{"formula": "L-antimony(III) oxyfluoride", "xc": "r²SCAN+rVV10", "formation energy [eV/atom]": -1.94}
{"formula": "VSe5", "sg": "Cmcm", "xc": "r²SCAN+rVV10", "formation energy [eV/atom]": -0.42}